First-principles data

crystal & symmetry & case & lab value & functional & remark & result \\
\hline
MoNi & P2$_1$/m & - & - & PBEsol+DMFT & - & electronic heat capacity coefficient 5.174 mJ/(mol K²) \\
CaTa$_6$C$_3$S$_6$ & C2/m & - & - & r2SCAN meta-GGA & - & E above hull 0.0 meV per atom; atomization energy per atom 6.88 eV/atom; N(E$_F$) 0.23 per eV per atom; γ$_{bare}$ 8.5 mJ/(mol K²); theoretical density 8.20 g/cm3; formation energy E$_f$ calculated with spin–orbit coupling (SOC) -1.226 eV/atom \\
Sc9Te2 & Cmc21 & - & - & r2SCAN meta-GGA & - & E above hull 1 meV per atom; atomization energy per atom 4.21 eV/atom; N(E$_F$) 0.69 per eV per atom; γ$_{bare}$ 17.8 mJ/(mol K²); theoretical density 4.15 g/cm3; formation energy E$_f$ calculated with spin–orbit coupling (SOC) -0.502 eV/atom \\
Mn$_3$Ga & P6$_3$/mmc & pressure: 6 GPa & Mn3Ga (tetragonal DO22, I4/mmm) at ambient pressure: Sommerfeld coefficient 19 mJ/(mol K²) (polycrystal, fit below 5 K, low-temperature specific heat) & PBEsol+DMFT & not the ground state & electronic heat capacity coefficient 70.00 mJ/(mol K²) \\
UMn$_2$Si$_2$ & I4/mmm & - & - & r2SCAN meta-GGA & - & E above hull 0.0 meV per atom; atomization energy per atom 4.73 eV/atom; N(E$_F$) 0.38 per eV per atom; γ$_{bare}$ 4.50 mJ/(mol K²); theoretical density 8.07 g/cm3; formation energy E$_f$ calculated with spin–orbit coupling (SOC) -0.483 eV/atom \\
LaCoSb$_2$ & P4/nmm & - & - & PBEsol+DMFT & - & electronic heat capacity coefficient 22.432 mJ/(mol K²) \\
Be$_2$Nb$_2$O$_7$ & P$\bar{1}$ & - & - & r²SCAN, harmonic & - & upper-to-lower edge frequency ratio of the lowest phonon band gap (r2SCAN, 1 if no gap) 1.03; vibrational zero-point energy at the r²SCAN level 84.3 meV per atom; vib. entropy (298 K, r2SCAN) 158 J/(mol K) \\
Nb5Ni & Cmmm & - & - & PBEsol+DMFT & - & electronic heat capacity coefficient 16.590 mJ/(mol K²) \\
La$_2$YAu$_3$ & Cmmm & - & - & r2SCAN meta-GGA & - & E above hull 64 meV per atom; atomization energy per atom 4.56 eV/atom; N(E$_F$) 0.73 per eV per atom; γ$_{bare}$ 10.32 mJ/(mol K²); theoretical density 10.4 g/cm3; formation energy E$_f$ calculated with spin–orbit coupling (SOC) -0.879 eV/atom \\
LaIr$_3$Sn$_2$ & P6/mmm & - & - & r2SCAN meta-GGA & - & E above hull 75 meV per atom; atomization energy per atom 5.80 eV/atom; N(E$_F$) 0.46 per eV per atom; γ$_{bare}$ 6.48 mJ/(mol K²); theoretical density 13.08 g/cm3; formation energy E$_f$ calculated with spin–orbit coupling (SOC) -0.471 eV/atom \\
BaNiRhP$_2$ & I$\bar{4}$m2 & - & - & PBEsol+DMFT & - & electronic heat capacity coefficient 10.480 mJ/(mol K²) \\
NaCrO(PO$_4$) & C2/c & - & - & r²SCAN+U & - & E above hull 7 meV per atom; N(E$_F$) 0.04 per eV per atom; γ$_{bare}$ 0.80 mJ/(mol K²); theoretical density 3.63 g/cm3 \\
CaGa & Cmcm & - & - & r2SCAN meta-GGA & - & constant-volume heat capacity at 50 K 18.0 J/(mol K); constant-volume heat capacity at 100 K 36.4 J/(mol K); constant-volume heat capacity at 200 K 45.8 J/(mol K); constant-volume heat capacity at 298 K 48.0 J/(mol K); constant-volume heat capacity at 600 K 49.4 J/(mol K); constant-volume heat capacity at 1000 K 49.8 J/(mol K) \\
Sc$_4$AgGa$_2$Al & R$\bar{3}$m & - & - & r2SCAN meta-GGA & - & E above hull 52 meV per atom; atomization energy per atom 4.04 eV/atom; N(E$_F$) 0.70 per eV per atom; γ$_{bare}$ 13.28 mJ/(mol K²); theoretical density 4.91 g/cm3 \\
NbCoPt$_2$ & P4/mmm & - & - & r2SCAN meta-GGA & - & E above hull 111 meV per atom; atomization energy per atom 6.10 eV/atom; N(E$_F$) 0.50 per eV per atom; γ$_{bare}$ 4.72 mJ/(mol K²); theoretical density 15.38 g/cm3; formation energy E$_f$ calculated with spin–orbit coupling (SOC) -0.462 eV/atom \\
SrCuS2O6 & P21 & - & - & PET-OMat, harmonic, on a structure that the potential relaxed and DFT didn't & - & first phononic band gap edge ratio from a machine-learned interatomic potential (upper/lower, 1 when there is no gap) 1.05; zero-point vibrational energy (ZPVE) from a machine-learning interatomic potential 77.7 meV per atom; harmonic lattice entropy at 298 K from ML force field phonons 227 J/(mol K) \\